DFT results

tetragonal BaPrAlO4 (space group #107) by SCAN+rVV10 → harmonic mean of the directional hole effective masses 3.659 mₑ, highest spin magnetic moment among all atomic sites 1.889 μ_B
MgGeS2 (space group R-3m) by r2SCAN-L → harmonic mean of the directional hole effective masses 0.516 mₑ
monoclinic YScTa2N4O2 (space group #8) by PBEsol → harmonic mean of the directional hole effective masses 0.915 mₑ, ΔE_mix vs. Ima2 YTaN2O and Ima2 ScTaN2O 3.932 meV per atom
monoclinic ordered Sn0.25Si0.75Se2 (space group #5) by GLLB-SC → harmonic mean of the directional hole effective masses 0.729 mₑ
tetragonal Tl2MgGeS4 (space group #121) by r2SCAN+SOC → harmonic mean of the directional hole effective masses 0.726 mₑ
CuC2N3 (space group Cmcm) by r²SCAN (remark: doubtful) → harmonic mean of the directional hole effective masses 1.009 mₑ
monoclinic ordered Sn0.2Si0.8C (space group #8) by GFN1-xTB (tight binding) (remark: doubtful) → harmonic mean of the directional hole effective masses 0.936 mₑ
ZnHfO3 (space group R-3) by r²SCAN (remark: doubtful) → harmonic mean of the directional hole effective masses 1.556 mₑ